| formula | symmetry | method | remark | result |
|---|---|---|---|---|
| hexagonal K2NaBi | P6_3/mmc, hexagonal | r2SCAN-L | - | unit cell volume 314.0 Å³; number of formula units Z 2 |
| orthorhombic Sr3BaS4 | Cmmm, orthorhombic | MACE-MPA-0 (machine-learned potential) | - | unit cell volume 470.5 Å³; number of formula units Z 2 |
| trigonal GeSi3C3Sn | P3m1, trigonal | PET-OMAD-S (machine-learned potential) | - | unit cell volume (8 atoms) 111.4 Å³; volume per atom 13.92 Å³ |
| MgSiO3 | R-3c | PBEsol | - | unit cell volume (hexagonal axes) 313.1 Å³; number of formula units Z 6 |
| YbMn2Pb2 | I4/mmm | MACE-MPA-0 (machine-learned potential) | not the ground state | unit cell volume (Z = 2) 243.1 Å³ |
| tetragonal ZnCo3Al2 | P4/mmm, tetragonal | PBEsol | - | unit cell volume (Z = 1) 67.49 Å³; volume per atom 11.25 Å³ |
| cubic Ne (neon) | Fm-3m, cubic | r2SCAN+D3(BJ) | doubtful: two programs disagree under rVV10 | unit cell volume (4 atoms) 69.22 Å³ |
| Rb2CuMgF6 | Pmmm | r2SCAN | - | unit cell volume 546.4 Å³; number of formula units Z 4; volume per atom 13.66 Å³ |
| rhombohedral KLi2LaI6 | R3, rhombohedral | HSE06 | - | unit cell volume (hexagonal axes, 30 atoms) 1188 Å³; volume per atom 39.61 Å³ |
| monoclinic Fe8Al2Si | C2/m, monoclinic | r2SCAN | - | unit cell volume (22 atoms) 263.6 Å³ |
| tetragonal YB2C2 | P4/mbm, tetragonal | r2SCAN | - | unit cell volume 102.1 Å³; number of formula units Z 2 |
| monoclinic MgZnGe2As4 | Pc, monoclinic | HSE06 | - | unit cell volume 380.8 Å³; number of formula units Z 2 |
| orthorhombic Bi14O14(TeO3)4Te3 | Fmm2, orthorhombic | r2SCAN+rVV10 | - | unit cell volume 3284 Å³; number of formula units Z 4 |
| wurtzite MgO | P63mc | PBEsol | - | unit cell volume 47.33 Å³; number of atoms in the cell 4 |
| tetragonal Ba2Hf2N3F3 | P-4m2, tetragonal | PBEsol | - | unit cell volume 152.3 Å³; number of formula units Z 1 |
| tetragonal TaRuAu | I4mm, tetragonal | PBEsol | - | unit cell volume 96.29 Å³; number of atoms in the cell 6 |
| tetragonal CsRbMg2Bi2 | P4mm, tetragonal | PBEsol | - | unit cell volume 218.4 Å³; number of formula units Z 1 |
| monoclinic Y3SbAsSe | C2, monoclinic | PBEsol | - | unit cell volume (12 atoms) 302.1 Å³ |
| La2Zr2O7 | Fd-3m | r2SCANh | - | unit cell volume 1258 Å³; number of atoms in the cell 88 |
| monoclinic ordered In0.8Al0.2As | Cm, monoclinic | MACE-MPA-0+D3(BJ) (machine-learned potential) | - | unit cell volume (20 atoms) 547.3 Å³ |
| Ti2Ta3W2N8 | P-6m2 | r2SCAN | - | unit cell volume (Z = 1) 151.8 Å³ |
| monoclinic Pb4SSeTe2 | Pm, monoclinic | MACE-MPA-0 (machine-learned potential) | - | unit cell volume 261.8 Å³; number of formula units Z 1; volume per atom 32.72 Å³ |
| Zr2Co2Sn | P4/mbm | r2SCAN+rVV10 | - | unit cell volume 166.0 Å³; number of formula units Z 2 |
| monoclinic La3Tl3S3Te2Se | Cm, monoclinic | HSE06 | - | unit cell volume 793.2 Å³; number of atoms in the cell 24 |